First-principles data

According to DFT-r2SCAN, HfCoZnAl in F-43m has a magnitude of m_s(Co) with SOC of 1.10 Bohr magnetons.

According to r²SCAN+rVV10 shifted to the HSE06 gap, Rb2ThBr4Cl2 in C2/m has a 589 nm index of refraction with vibration direction approximately normal to (100) of 1.77, a refractive index at 589 nm for light polarized along b of 1.81 and a n (λ = 589 nm, E at 6° to c) of 1.81.

According to DFT-r2SCAN, Na4Pd(PO4)2 in C2/m has a nearest-neighbour bond length d(P–O) of 1.52 Å, a nearest-neighbour bond length d(Pd–O) of 2.04 Å and a nearest-neighbour bond length d(Na–O) of 2.33 Å.

At the DFT-r2SCAN level, CrMnSi4 in C222 shows a heat of formation of -0.18 eV/atom.

According to DFT-HSE06, B4Sb3As in P-43m has a computed band gap E_g of 1.35 eV.

According to DFT-r2SCAN, a neutral Co vacancy in LuCo2Ge2 in I4/mmm (Co-rich) has an E_f (unrelaxed) of 1.05 eV and a total moment difference (final − initial) of 0.8 Bohr magnetons.

At the DFT-r2SCAN level, Pd6Au2Sb in C2/m shows a n(Pd 4d) per atom summed over filled states of 9.4, a centre of gravity of the occupied Pd 4d states with respect to the Fermi energy of -2.51 eV, a n(Au 5d) per atom summed over filled states of 9.7, a centre of gravity of the occupied Au 5d states with respect to the Fermi energy of -4.34 eV, a n(Sb 5s) per atom summed over filled states of 1.6 and a centre of gravity of the occupied Sb 5s states with respect to the Fermi energy of -10.08 eV.

According to DFT-HSE06, a Co substitutional on Sn in CuAlSnSe4 in I-4 has a charge-state transition level (-/2-) referenced to the VBM of 0.71 eV and a charge-state transition level (-/2-) under the CBM of 0.88 eV.

According to r²SCAN+rVV10, C19H31ClN2O in P1 has a Bader partial charge averaged over C sites of 0.12 e, a Bader partial charge averaged over H sites of 0.06 e, a Bader partial charge averaged over O sites of -1.25 e, a Bader partial charge averaged over N sites of -1.16 e and a Bader partial charge averaged over Cl sites of -0.77 e.

According to DFT-r2SCAN, potassium tetracyanocuprate(I) (K3Cu(CN)4) in R3c has a stiffness matrix element C11 of 25.8 GPa, a stiffness matrix element C12 of 10.8 GPa, a stiffness matrix element C13 of 15.4 GPa, a stiffness matrix element C33 of 36.3 GPa, a stiffness matrix element C44 of 6.1 GPa and a stiffness matrix element C14 of 1.4 GPa.

At the DFT-r2SCAN level, CrPt6Sn in P4/mmm shows a computed band gap E_g of 0.00 eV.

At the r²SCAN+U level, Na3Mg2NpO6 in C2/m shows a Bader partial charge averaged over Na sites of 0.86 e, a Bader partial charge averaged over Mg sites of 1.75 e, a Bader partial charge averaged over Np sites of 2.58 e and a Bader partial charge averaged over O sites of -1.44 e.